Crystal; Space group; System; Theory; Calculated maximum gap around the Fermi energy [eV]; Calculated energy of the lowest unoccupied state relative to the highest occupied state [eV]
monoclinic GeSi2; P2/m; substitutional boron on the silicon site (BSi) (next to 4 Si), doped with 12.5% boron; HSE06; 0.345; 0.000
monoclinic FeSbSe; P21/c; -; DD-r²SCANH; 0.908; 0.908